Calculated properties

Task: estimate the GGA-PBEsol result for In₂AlP₂As (space group Cm).
Answer: unit cell volume (12 atoms) 293.1 Å³ and volume per atom 24.42 Å³